At the r2SCAN level, CaSr2O3 (Fddd) shows a nearest neighbours (Ca–O) of 2.46 Å and a nearest neighbours (Sr–O) of 2.50 Å. At the r2SCAN+rVV10 level, C3H3F3NNaO3S (Pnma) shows a nearest neighbours (C–H) of 1.09 Å, a nearest neighbours (C–N) of 1.15 Å, a nearest neighbours (C–F) of 1.34 Å, a nearest neighbours (O–S) of 1.45 Å and a nearest neighbours (Na–O) of 2.32 Å. At the r2SCAN level, Y3Mg2AgAu3 (Amm2) shows a nearest neighbours (Mg–Au) of 2.70 Å, a nearest neighbours (Ag–Au) of 2.89 Å and a nearest neighbours (Y–Au) of 3.06 Å. At the r2SCAN level, MgSc3C (Pmmm) shows a nearest neighbours (Sc–C) of 2.27 Å and a nearest neighbours (Mg–Mg) of 3.31 Å. According to r2SCAN, BeZnS2 (P-4m2) has a nearest neighbours (Be–S) of 2.14 Å and a nearest neighbours (Zn–S) of 2.31 Å. According to r2SCAN, Ag3PtBa2 (Fmmm) has a nearest neighbours (Pt–Ag) of 2.73 Å, a nearest neighbours (Ba–Pt) of 3.42 Å and a nearest neighbours (Ba–Ag) of 3.48 Å. At the r2SCAN level, Nb3TeS (P21/m) shows a nearest neighbours (Nb–S) of 2.48 Å and a nearest neighbours (Nb–Te) of 2.82 Å. At the r2SCAN level, MnNbSb (F-43m) shows a nearest neighbours (Mn–Sb) of 2.63 Å and a nearest neighbours (Nb–Mn) of 2.63 Å. At the r2SCAN level, Ga8Sr3 (Immm) shows a nearest neighbours (Ga–Ga) of 2.48 Å and a nearest neighbours (Sr–Ga) of 3.36 Å. According to r2SCAN, MgMn2Pd3 (P2/m) has a nearest neighbours (Mg–Pd) of 2.71 Å and a nearest neighbours (Mn–Pd) of 2.71 Å. At the r2SCAN level, PtRuScY (P4mm) shows a nearest neighbours (Sc–Ru) of 2.79 Å, a nearest neighbours (Sc–Pt) of 2.86 Å and a nearest neighbours (Y–Ru) of 2.94 Å. According to r2SCAN+U, TiNbO4 (I41md) has a nearest neighbours (Nb–O) of 1.93 Å and a nearest neighbours (Ti–O) of 1.99 Å.